{"formula": "junction between Cd0.8125Mg0.1875S0.9375Te0.0625 and InP on InP(110)", "xc": "HSE06 with spin–orbit coupling", "remark": "this method failed a lab check: barrier for electrons", "electron barrier from the first layer into the second [eV]": 0.033}